full-Heusler LiIrGa2; PBEsol; conventional cell volume: 219.6 Å³; number of formula units Z: 4
stishovite (SiO2); CHGNet 0.3.0 (machine-learned potential); conventional cell volume: 48.22 Å³; number of formula units Z: 2; volume per atom: 8.037 Å³
Ni4 Pt1 in No. 12; PBE; conventional cell volume (10 atoms): 121.7 Å³
Cr5 O12 in No. 148; r2SCAN+U; conventional cell volume (hexagonal axes, 102 atoms): 1491 Å³
Cd1 Pb4 Se3 Te2 in No. 8; GFN1-xTB (tight binding); conventional cell volume: 552.3 Å³; number of atoms in the cell: 20
Pb5 S3 Se2 in No. 166; MACE-MPA-0 (machine-learned potential); conventional cell volume (hexagonal axes, 30 atoms): 852.9 Å³
Ag1 Cu3 Pt6 W2 in No. 107; PBEsol; conventional cell volume (Z = 2): 343.8 Å³
beta-Er2Si2O7; PBEsol; conventional cell volume (22 atoms): 281.8 Å³
Cu4 Se5 Te1 in No. 87; BEEF-vdW; conventional cell volume: 393.2 Å³; number of formula units Z: 2; volume per atom: 19.66 Å³
Hg1 Se2 Zn1 in No. 156; HSE06; conventional cell volume: 210.1 Å³; number of atoms in the cell: 8
S1 Sn1 Te1 in No. 166; r2SCAN+rVV10; conventional cell volume (hexagonal axes): 493.5 Å³; number of formula units Z: 6
2H-SiGe; GFN1-xTB (tight binding); conventional cell volume (4 atoms): 92.63 Å³; volume per atom: 23.16 Å³
Nb1 W1 in No. 129; r²SCAN; conventional cell volume (4 atoms): 67.24 Å³; volume per atom: 16.81 Å³
Fe3 Ni1 Pd1 Pt1 in No. 38; PBE; conventional cell volume: 314.9 Å³; number of formula units Z: 4
O6 Pb2 Sr1 Te1 in No. 225; r2SCANh; conventional cell volume (Z = 4): 608.4 Å³
C2 Hf1 Ta1 in No. 187; LAK; conventional cell volume: 47.68 Å³; number of formula units Z: 1
Ga3 Ir2 Ni1 Ti3 in No. 189; r2SCAN+rVV10; conventional cell volume: 129.7 Å³; number of atoms in the cell: 9
Mg15ZrSi16O48 in Cmm2; PBE0; conventional cell volume (160 atoms): 1315 Å³
LaScRuGe2 in I-4m2; r²SCAN; conventional cell volume (10 atoms): 203.4 Å³
Au1 Bi1 Cl1 P1 in No. 160; rVV10; conventional cell volume (hexagonal axes): 321.9 Å³; number of formula units Z: 3
PbFCl-type CaFI; PET-MAD-S 1.6 (machine-learned potential); conventional cell volume: 144.9 Å³; number of atoms in the cell: 6; volume per atom: 24.15 Å³
TaMnGaC in P-6m2; r²SCAN (remark: doubtful); conventional cell volume: 105.9 Å³; number of atoms in the cell: 8; volume per atom: 13.24 Å³
Al3 Ga1 In1 P7 Y2 in No. 8; PET-OMat-S+D3(BJ) (machine-learned potential); conventional cell volume: 655.0 Å³; number of formula units Z: 2; volume per atom: 23.39 Å³
Ba3 Mn1 O5 in No. 140; r2SCAN+U; conventional cell volume: 623.5 Å³; number of atoms in the cell: 36; volume per atom: 17.32 Å³
Zr5Al2C3 in R-3m; r²SCAN; conventional cell volume (hexagonal axes): 496.8 Å³; number of formula units Z: 3
Ba1 O12 Pb1 Sr2 Ti4 in No. 123; r²SCAN; conventional cell volume (Z = 1): 244.9 Å³
Ni4GeSi in P-6m2; PBEsol; conventional cell volume: 66.21 Å³; number of formula units Z: 1
Br2 Cl2 Te2 in No. 1; r2SCAN+rVV10; conventional cell volume: 187.6 Å³; number of formula units Z: 1; volume per atom: 31.27 Å³
Ag2 Se1 in No. 62; r2SCAN+rVV10; conventional cell volume: 239.2 Å³; number of atoms in the cell: 12
PbO-type FeSe; r2SCAN+rVV10; conventional cell volume (4 atoms): 84.04 Å³
O6 Pt3 Tc1 in No. 65; r²SCAN; conventional cell volume (20 atoms): 226.4 Å³; volume per atom: 11.32 Å³
C4 Ge1 Pb5 in No. 119; HSE06; conventional cell volume: 415.2 Å³; number of atoms in the cell: 20; volume per atom: 20.76 Å³